Ca4TeO3 (Pm-3m) / WC (remark: doubtful: it includes the strain energy of another functional's geometry) / excess enthalpy over a mechanical mixture of Fm-3m CaO and Fm-3m CaTe: 700.5 meV/atom
C7H12O4 (C2) / r2SCAN+rVV10 shifted to the HSE06 gap / refractive index at 589 nm in a direction 34° from the a axis: 1.55 / refractive index at 18° from [001] at a wavelength of 589 nm: 1.57 / index of refraction for b-polarized light (589 nm): 1.59
In3CoY4 (P4/mmm) / DFT (r2SCAN) / saturation magnetisation μ_0M_s: 0.038 T / spin polarization at E_F: 0.0 %
Rh2KSbP (I4mm) / DFT (r2SCAN) / distance between the nearest rhodium and phosphorus atoms: 2.29 Å / distance between the nearest rhodium and antimony atoms: 2.62 Å / distance between the nearest potassium and phosphorus atoms: 3.44 Å
Ac2O2Se (P-3m1) / DFT (r2SCAN) / V_zz(Se): 4.28 ×10²¹ V/m² / Se quadrupolar asymmetry parameter η_Q: 0.00
Ni4YP3 (P4/mmm) / DFT (r2SCAN) / elastic stiffness constant C11: 285 GPa / elastic stiffness constant C12: 88.7 GPa / elastic stiffness constant C13: 123 GPa / elastic stiffness constant C33: 266 GPa / elastic stiffness constant C44: 90.6 GPa / elastic stiffness constant C66: 59.9 GPa
Pd4Zr3 (R-3), (10-11) surface, Zr termination above Pd / DFT (r2SCAN) / WF: 3.87 eV
VCo5 (Cmmm) / r2SCAN with spin–orbit coupling / spin magnetisation: 1.12 T
BaAs2P (C2/m) / r2SCAN with spin–orbit coupling (remark: The undoped crystal's own electrons and holes change the coefficient by 10 μV/K or more up to 10¹⁸ per cm³ at 600 K and up to 10¹⁹ at 900 K, and the second set's often at heavier doping and lower temperature too. Those values, of which some even have their sign reversed, hang on the gap, and on giving electrons and holes the same relaxation time. r2SCAN usually makes a gap too narrow. HSE06 gives these bands a gap of 0.91 eV) / intrinsic carrier concentration at 300 K: 1e+14 cm^-3 / intrinsic carrier concentration at 600 K: 1.3e+17 cm^-3 / intrinsic carrier concentration at 900 K: 2.1e+18 cm^-3
Ga2Sc6N (Fm-3m) / DFT (r2SCAN) / mass per unit volume: 4.16 g/cm3 / energy above the convex hull of competing phases: 67 meV/atom / E_coh per atom: 4.68 eV per atom / DOS at the Fermi level: 0.88 per eV per atom
Ti11Hg2Pb2B16 (P-6m2) / r2SCAN, for its lowest face / surface energy γ: 0.14 J m-2 / work function: 4.50 eV
K2CuAs (Cmcm) / r2SCAN with spin–orbit coupling (remark: The undoped crystal's own electrons and holes change the coefficient by 10 μV/K or more up to 10¹⁸ per cm³ at 900 K, and the second set's often at heavier doping and lower temperature too. Those values hang on the gap, and on giving electrons and holes the same relaxation time. r2SCAN usually makes a gap too narrow. HSE06 gives these bands a gap of 1.87 eV) / intrinsic a-axis thermopower at 900 K: -728 μV K⁻¹ / intrinsic S_bb(900 K): -488 μV K⁻¹ / thermoelectric power of the undoped crystal parallel to the c axis at 900 K: -702 μV K⁻¹